Simulation summary

Crystal  Symmetry  Case  Method  Hole mobility at 600 K (AMSET) [cm²/(V s)]  Hole mobility μh at 600 K along the second-highest-mobility axis (AMSET) [cm²/(V s)]  Relative contribution of polar optical phonons to hole scattering in the pure crystal at 600 K [%]  Fröhlich scattering rate for holes in the pristine material at 600 K [per ps]  Hole mobility at p = 10¹⁹ cm⁻³ and 600 K (AMSET) [cm²/(V s)]  AMSET-predicted p-type electrical conductivity at a carrier density of 10¹⁹ cm⁻³ and T = 600 K [S/cm]
hexagonal LiRb2Sb  P63/mmc  temperature: 600, bands: hse06, carriers: holes, doping: 19  AMSET without the carriers' screening of phonons (r2SCAN's bands fitted to HSE06's, with spin-orbit coupling)  6  7  98  295.9  5  8